DFT results

Q: What does DFT-r2SCAN give for ScAg$_{2}$ [Cmcm]?
A: The interband part of Im ε(ω) at a photon energy of 3 eV is 7.5 and the interband part of Im ε(ω) at a photon energy of 5 eV is 6.2.

Q: What does DFT-r2SCAN give for Zr$_{5}$InBi$_{3}$ [P6$_{3}$/mcm]?
A: The interband part of Im ε(ω) at a photon energy of 0.5 eV is 65, the interband part of Im ε(ω) at a photon energy of 0.75 eV is 54, the interband part of Im ε(ω) at a photon energy of 1 eV is 41, the interband part of Im ε(ω) at a photon energy of 1.25 eV is 31, the interband part of Im ε(ω) at a photon energy of 1.5 eV is 27 and the interband part of Im ε(ω) at a photon energy of 2 eV is 19.

Q: What does DFT-r2SCAN give for SrPdGe$_{2}$ [R$\bar{3}$m]?
A: The interband part of Im ε(ω) at a photon energy of 0.5 eV is 18, the interband part of Im ε(ω) at a photon energy of 0.75 eV is 13, the interband part of Im ε(ω) at a photon energy of 1 eV is 17, the interband part of Im ε(ω) at a photon energy of 1.25 eV is 20, the interband part of Im ε(ω) at a photon energy of 1.5 eV is 17 and the interband part of Im ε(ω) at a photon energy of 2 eV is 14.

Task: estimate the r²SCAN+rVV10 result for CaPt$_{2}$Bi$_{2}$ [P2$_{1}$/m].
Answer: interband part of Im ε(ω) at a photon energy of 0.5 eV 54, interband part of Im ε(ω) at a photon energy of 0.75 eV 42, interband part of Im ε(ω) at a photon energy of 1 eV 32, interband part of Im ε(ω) at a photon energy of 1.25 eV 28, interband part of Im ε(ω) at a photon energy of 1.5 eV 21 and interband part of Im ε(ω) at a photon energy of 2 eV 15

Q: What does DFT-r2SCAN give for Sc$_{2}$Mg$_{2}$Ag$_{2}$CdTl [P$\bar{4}$m2]?
A: The interband part of Im ε(ω) at a photon energy of 0.5 eV is 35, the interband part of Im ε(ω) at a photon energy of 0.75 eV is 43, the interband part of Im ε(ω) at a photon energy of 1 eV is 40, the interband part of Im ε(ω) at a photon energy of 1.25 eV is 27, the interband part of Im ε(ω) at a photon energy of 1.5 eV is 16 and the interband part of Im ε(ω) at a photon energy of 2 eV is 9.7.

Q: What does DFT-r2SCAN give for ZrNiGe$_{2}$ [P4/nmm]?
A: The interband part of Im ε(ω) at a photon energy of 3 eV is 16 and the interband part of Im ε(ω) at a photon energy of 5 eV is 11.

Q: What does DFT-r2SCAN give for ZrTi$_{2}$Ni$_{4}$P$_{4}$ [Pm]?
A: The interband part of Im ε(ω) at a photon energy of 3 eV is 15 and the interband part of Im ε(ω) at a photon energy of 5 eV is 9.7.

Task: estimate the DFT-r2SCAN result for Au6AlBi [P4/mmm].
Answer: interband part of Im ε(ω) at a photon energy of 3 eV 10 and interband part of Im ε(ω) at a photon energy of 5 eV 4.9

Q: What does DFT-r2SCAN give for Mg$_{4}$Au$_{2}$Sn [R$\bar{3}$m]?
A: The interband part of Im ε(ω) at a photon energy of 0.5 eV is 66, the interband part of Im ε(ω) at a photon energy of 0.75 eV is 78, the interband part of Im ε(ω) at a photon energy of 1 eV is 47, the interband part of Im ε(ω) at a photon energy of 1.25 eV is 44, the interband part of Im ε(ω) at a photon energy of 1.5 eV is 32 and the interband part of Im ε(ω) at a photon energy of 2 eV is 27.

Task: estimate the DFT-r2SCAN result for La$_{2}$Pt$_{4}$P$_{3}$ [I$\bar{4}$m2].
Answer: interband part of Im ε(ω) at a photon energy of 0.5 eV 12, interband part of Im ε(ω) at a photon energy of 0.75 eV 19, interband part of Im ε(ω) at a photon energy of 1 eV 16, interband part of Im ε(ω) at a photon energy of 1.25 eV 24, interband part of Im ε(ω) at a photon energy of 1.5 eV 18 and interband part of Im ε(ω) at a photon energy of 2 eV 14

Q: What does DFT-r2SCAN give for SrTiNi$_{2}$ [P4/mmm]?
A: The interband part of Im ε(ω) at a photon energy of 3 eV is 14 and the interband part of Im ε(ω) at a photon energy of 5 eV is 4.5.

Task: estimate the DFT-r2SCAN result for YPd5Ag2 [I4/mmm].
Answer: interband part of Im ε(ω) at a photon energy of 0.5 eV 23, interband part of Im ε(ω) at a photon energy of 0.75 eV 40, interband part of Im ε(ω) at a photon energy of 1 eV 49, interband part of Im ε(ω) at a photon energy of 1.25 eV 29, interband part of Im ε(ω) at a photon energy of 1.5 eV 25 and interband part of Im ε(ω) at a photon energy of 2 eV 21

Task: estimate the DFT-r2SCAN result for L21 Pd$_{2}$HfAl.
Answer: interband part of Im ε(ω) at a photon energy of 0.5 eV 36, interband part of Im ε(ω) at a photon energy of 0.75 eV 28, interband part of Im ε(ω) at a photon energy of 1 eV 45, interband part of Im ε(ω) at a photon energy of 1.25 eV 26, interband part of Im ε(ω) at a photon energy of 1.5 eV 15 and interband part of Im ε(ω) at a photon energy of 2 eV 6.5

Q: What does DFT-r2SCAN give for Zr$_{2}$Pt$_{2}$Zn$_{15}$ [R$\bar{3}$m]?
A: The interband part of Im ε(ω) at a photon energy of 3 eV is 18 and the interband part of Im ε(ω) at a photon energy of 5 eV is 8.3.

Task: estimate the DFT-r2SCAN result for ScTiAg [Cmcm].
Answer: interband part of Im ε(ω) at a photon energy of 3 eV 11 and interband part of Im ε(ω) at a photon energy of 5 eV 4.8

Task: estimate the DFT-r2SCAN result for B2 TiRu [Pm-3m].
Answer: interband part of Im ε(ω) at a photon energy of 0.5 eV 10, interband part of Im ε(ω) at a photon energy of 0.75 eV 16, interband part of Im ε(ω) at a photon energy of 1 eV 15, interband part of Im ε(ω) at a photon energy of 1.25 eV 15, interband part of Im ε(ω) at a photon energy of 1.5 eV 19 and interband part of Im ε(ω) at a photon energy of 2 eV 38

Q: What does DFT-r2SCAN give for TiW2Ru5B2 [P4/mbm]?
A: The interband part of Im ε(ω) at a photon energy of 0.5 eV is 7.4, the interband part of Im ε(ω) at a photon energy of 0.75 eV is 13, the interband part of Im ε(ω) at a photon energy of 1 eV is 24, the interband part of Im ε(ω) at a photon energy of 1.25 eV is 25, the interband part of Im ε(ω) at a photon energy of 1.5 eV is 26 and the interband part of Im ε(ω) at a photon energy of 2 eV is 29.

Task: estimate the DFT-r2SCAN result for RuPt [Pmmn].
Answer: interband part of Im ε(ω) at a photon energy of 0.5 eV 120, interband part of Im ε(ω) at a photon energy of 0.75 eV 112, interband part of Im ε(ω) at a photon energy of 1 eV 136, interband part of Im ε(ω) at a photon energy of 1.25 eV 101, interband part of Im ε(ω) at a photon energy of 1.5 eV 67 and interband part of Im ε(ω) at a photon energy of 2 eV 36

Q: What does DFT-r2SCAN give for Y$_{3}$Au$_{4}$Sn$_{2}$Si$_{2}$ [Immm]?
A: The interband part of Im ε(ω) at a photon energy of 3 eV is 17 and the interband part of Im ε(ω) at a photon energy of 5 eV is 6.9.

Q: What does DFT-r2SCAN give for CaNi$_{2}$As$_{2}$ [P$\bar{3}$m1]?
A: The interband part of Im ε(ω) at a photon energy of 0.5 eV is 30, the interband part of Im ε(ω) at a photon energy of 0.75 eV is 32, the interband part of Im ε(ω) at a photon energy of 1 eV is 12, the interband part of Im ε(ω) at a photon energy of 1.25 eV is 13, the interband part of Im ε(ω) at a photon energy of 1.5 eV is 22 and the interband part of Im ε(ω) at a photon energy of 2 eV is 9.9.

Q: What does DFT-r2SCAN give for Ba$_{2}$ZnSn$_{3}$ [Fmmm]?
A: The interband part of Im ε(ω) at a photon energy of 0.5 eV is 19, the interband part of Im ε(ω) at a photon energy of 0.75 eV is 15, the interband part of Im ε(ω) at a photon energy of 1 eV is 14, the interband part of Im ε(ω) at a photon energy of 1.25 eV is 14, the interband part of Im ε(ω) at a photon energy of 1.5 eV is 14 and the interband part of Im ε(ω) at a photon energy of 2 eV is 19.

Q: What does DFT-r2SCAN give for Y3Ag2Ga3 [Cmcm]?
A: The interband part of Im ε(ω) at a photon energy of 0.5 eV is 65, the interband part of Im ε(ω) at a photon energy of 0.75 eV is 50, the interband part of Im ε(ω) at a photon energy of 1 eV is 39, the interband part of Im ε(ω) at a photon energy of 1.25 eV is 27, the interband part of Im ε(ω) at a photon energy of 1.5 eV is 20 and the interband part of Im ε(ω) at a photon energy of 2 eV is 13.

Task: estimate the DFT-r2SCAN result for Hf$_{3}$Au$_{2}$Al$_{4}$ [C2/m].
Answer: interband part of Im ε(ω) at a photon energy of 3 eV 14 and interband part of Im ε(ω) at a photon energy of 5 eV 11

Task: estimate the DFT-r2SCAN result for SrZn$_{7}$Al$_{5}$ [Imm2].
Answer: interband part of Im ε(ω) at a photon energy of 3 eV 14 and interband part of Im ε(ω) at a photon energy of 5 eV 2.8